Calculated properties

r2SCANh run on C₉H₈BrNS [P1̄, triclinic], under an applied pressure of 0.5 GPa (remark: doubtful: the cells may differ in a second way, such as a distortion that only some of them made, so their differences needn't come from the stated change) finished: calculated band-gap energy = 2.79 eV